compound; symmetry; theory; remark; result
DyAl; Pm-3m; PBEsol+SOC; other calculations of this phase find no net moment; magnetic moment 4.63 μB per formula unit
TiCoGe; P31m; PBE; -; magnetic moment 0.24 μB/formula unit